Q: What does DFT (r2SCAN) give for Zr₃O₃N₂ [Cmcm] (at a temperature of 600 K)?
A: The κ_lat is 7.1 W m-1 K-1, the k_L (no isotope scattering) is 7.1 W m-1 K-1, the κ_L at 100 nm grain size is 4.9 W m-1 K-1, the phonon thermal diffusivity D_ph is 2.7 mm²/s, the volumetric heat capacity at constant volume is 2.66 MJ/(m³ K) and the C_v-weighted anharmonic phonon linewidth as % of frequency is 4.1.

Task: estimate the DFT (r2SCAN) result for Ta₂Nb₆Ge [R3̄].
Answer: calculated electronic band gap 0.00 eV

Task: estimate the DFT (r2SCAN) result for ZrTiFe [Imma].
Answer: magnetic moment per atom 0.07 μB per atom

Task: estimate the DFT (r2SCAN) result for Y₂PtO₅ [P2₁/c] (non-spin-polarized).
Answer: calculated electronic band gap 2.01 eV

Q: What does r2SCAN+rVV10 shifted to the HSE06 gap give for CsNpGe₂Br₈ [R3̄]?
A: The ordinary-ray index of refraction at a wavelength of 589 nm is 2.03 and the refractive index for 589 nm light polarised parallel to the c-axis is 1.95.

Task: estimate the DFT (r2SCAN) result for ZrSi on Si(110), with segregated Hf.
Answer: interfacial energy 0.81 J/m^2

Q: What does DFT (PBEsol) give for ZnAl₂SiP₄ [I4̄2m]?
A: The softest optical mode frequency at q = 0 (negative if unstable) is 112.6 cm^-1.

Q: What does DFT (r2SCAN) give for BaAgScS₃ [P2₁/m]?
A: The constant-volume specific heat capacity at 298 K is 0.362 J/(g K).

Q: What does DFT (r2SCAN) give for Zr₃NiO [Cmcm] (remark: without LO-TO splitting)?
A: The highest optical phonon frequency at Γ is 419 cm^-1.

Q: What does r2SCAN+rVV10 give for a Ni atom occupying a Zn lattice site in Hf₃ZnO [Cmcm] (on 1 of 6 sublattice sites)?
A: The electronic DOS in a window of about ±0.4 eV centered on the Fermi energy is 0.578 states/eV per atom.

Task: estimate the hybrid DFT (HSE06) result for FeAuF₆ [R3̄] (biaxially strained by +1.6% in the (101̄0) plane, cell otherwise fixed).
Answer: magnetic moment per atom 0.38 μB per atom

Q: What does DFT (LDA) give for Mg4TaAg5 [P4/mmm]?
A: The formation energy from the elements is -0.12 eV/atom.

Q: What does N12 give for beryllium peroxide [Pa3̄]?
A: The softest optical mode frequency at q = 0 (negative if unstable) is 381.7 cm^-1, the average high-frequency dielectric constant is 3.560, the n_avg (long-wavelength limit, mean over directions) is 1.887 and the Δn (n_e − n_o) is 0.000.

Q: What does r2SCAN, from the optical spectrum give for K2NiF4-type Ba₂RuO₄ [I4/mmm]?
A: The intraband plasma frequency is 2.43 eV.

Task: estimate the r2SCAN with HSE06 band edges result for a Ba self-interstitial in barium titanium oxide [C222₁].
Answer: ZPL position for hole capture by a center of charge +1 3.13 eV, reorganisation energy λ for hole capture by a centre of charge +1 0.84 eV, average phonon energy for hole capture in charge state +1 74 meV, lower limit on the Huang–Rhys factor for hole capture by a center of charge +1 11.3, classical barrier for nonradiative hole capture in charge state +1 1.57 eV and photoluminescence peak energy for radiative recombination of a valence-band hole with the defect in charge state +1 2.29 eV

Task: estimate the r2SCAN+U result for Ag2FeTeO6 [P21/c].
Answer: volumetric mass density 7.19 g/cm³

Task: estimate the DFT (r2SCAN) result for CaFe₂Al₂C [P4/mmm].
Answer: logarithmic volume derivative of the magnetic moment 1.77 and incompressibility K 96.5 GPa

Task: estimate the DFT (r2SCAN) result for KYB₁₂ [Fm3̄m].
Answer: orbital-resolved DOS at E_F for Y 4d (eV⁻¹ per Y atom) 0.14 and orbital-resolved DOS at E_F for B 2p (eV⁻¹ per B atom) 0.041

Task: estimate the r2SCAN+rVV10 with HSE06 band edges result for a Rh vacancy defect in RhSF [P3m1] (growth conditions giving the lowest defect formation energy).
Answer: formation energy (E_F = E_g/2) 2.02 eV

Q: What does hybrid DFT (HSE06) give for CaAlAsO₄ [Ccc2]?
A: The calculated electronic band gap is 4.61 eV.

Task: estimate the HSE06+SOC result for mobile electrons in CsSnPS₄ [Pnma].
Answer: thermopower S with 1e+18 carriers/cm³ at 900 K -709 μV/K, thermopower S with 1e+19 carriers/cm³ at 900 K -510 μV/K, thermopower S with 1e+20 carriers/cm³ at 900 K -312 μV/K and thermopower S with 1e+21 carriers/cm³ at 900 K -116 μV/K

Task: estimate the DFT (r2SCAN) result for a dilute Mn dopant in L10 iron platinum (remark: it replaces Fe).
Answer: solution energy E_sol at solute saturation 0.23 eV, volume change of the host lattice 1.5 Å³ per solute atom and impurity moment μ_imp -4.0 μB

Q: What does DFT (r2SCAN) give for LaCuO3 [R-3c]?
A: The thermal expansion coefficient along the a axis at 300 K is 4.9 ×10⁻⁶ K⁻¹, the b-axis CTE at 300 K is 4.9 ×10⁻⁶ K⁻¹ and the coefficient of thermal expansion (CTE) in the c direction at 300 K is 19.9 ×10⁻⁶ K⁻¹.

Q: What does DFT (r2SCAN) give for Y₂Zn₃In [Fmmm]?
A: The free-carrier plasma energy without interband screening is 3.96 eV, the unscreened plasma energy (minimum over polarisation directions) is 3.71 eV, the lowest plasmon frequency is 12.98 eV, the −ε′/ε″ (633 nm) is 0.44, the total solar absorptance of an opaque surface is 43 % and the luminous transmittance of a 10 nm thick film is 44 %.

Q: What does MS1 give for Hf₂TlN [P6₃/mmc]?
A: The formation energy from the elements is -0.97 eV/atom.

Task: estimate the mBEEF result for La₂SeSTe₄ [Pm].
Answer: electronic DOS in a window of about ±0.4 eV centered on the Fermi energy 0.182 states/eV per atom

Q: What does DFT (r2SCAN) give for Ga₂AsSe [P4/mmm]?
A: The volumetric mass density is 6.25 g/cm³, the decomposition energy (negative if stable) is 313 meV per atom, the atomisation energy per atom is 3.03 eV/atom and the DOS at E_F is 0.22 per eV per atom.

Q: What does DFT (r2SCAN) give for Ca4Pd3Pt [P4/mmm]?
A: The zz component of the Ca electric-field-gradient tensor in its principal axis system is 0.27 ×10²¹ V/m², the (V_xx − V_yy)/V_zz at the Ca site is 0.90, the Ca quadrupolar coupling constant C_Q (absolute value) is 0.268 MHz and the frequency of the uppermost Ca NQR line is 0.052 MHz.

Task: estimate the DFT (r2SCAN) result for ZrSn₂ [P6₂22].
Answer: zz component of the Zr electric-field-gradient tensor in its principal axis system -0.89 ×10²¹ V/m², (V_xx − V_yy)/V_zz at the Zr site 0.50, Zr quadrupolar coupling constant C_Q (absolute value) 3.81 MHz, frequency of the uppermost Zr NQR line 1.09 MHz, zz component of the Sn electric-field-gradient tensor in its principal axis system -12.5 ×10²¹ V/m² and (V_xx − V_yy)/V_zz at the Sn site 0.68

Task: estimate the DFT (r2SCAN) result for Cs4HClBr2 [P2/m] (remark: doubtful).
Answer: electron effective mass m* 0.81 mₑ

Q: What does DFT (PBEsol) give for TiFe₂Co₂Au [Imm2] (+1% isotropic strain within the (001) plane) (remark: doubtful)?
A: The magnetic moment per atom is 1.00 μB per atom.

Q: What does r2SCAN+U give for Mn₃O₅F [C2/m]?
A: The volume per atom is 9.8 Å³/atom.